Simulation summary

Task: estimate the r2SCAN+rVV10 result for orthorhombic Sc₆Ge₇Br in Cmcm.
Answer: volume of the unit cell 1076 Å³ and number of atoms in the cell 56

Task: estimate the r2SCAN+U+rVV10 result for Ag2MnCl6 in R-3.
Answer: volume of the unit cell (hexagonal axes, 27 atoms) 586.2 Å³